Simulation summary

## Ta3LiO8 in C2/c
r²SCAN results
elastic modulus c44: 73.5 GPa
elastic modulus c55: 77.9 GPa
elastic modulus c66: 66.5 GPa
elastic modulus c15: 9.7 GPa
elastic modulus c25: 9.2 GPa
elastic modulus c35: 10.6 GPa

## Mg2CoIr5B2 in P4/mbm, dilute Fe solute
r²SCAN results
remark: it replaces Co; with a chemical potential of -0.34 eV for the replaced atom
enthalpy of dissolution of the solute from its elemental form: -0.87 eV

## Zr2FeIr2CuAl2 in P-4m2
r²SCAN results
largest sphere-integrated spin magnetic moment: 2.34 μB

## CuY2Lu in P4/mmm
r²SCAN results
density: 6.583 g/cc
mean NN distance: 3.113 angstrom
a-axis lattice constant: 3.463 angstrom
c-axis length: 8.754 angstrom
avg. NN distance at the Lu site (12 neighbors): 3.561 angstrom